{"formula": "δ-NbN", "xc": "PET-OMAD-S (machine-learned potential)", "cell volume V (8 atoms) [Å³]": 83.99}